Simulation summary

When Zr₆MnLi₂Cl₁₅ (I4/mmm) is calculated with r2SCAN+rVV10, the unit cell volume is 1092 Å³, the number of atoms in the cell is 48 and the volume per atom is 22.75 Å³. We ran r2SCANh on Ra2AcTaO6 (C2/m) and found that its unit cell volume (20 atoms) is 345.2 Å³.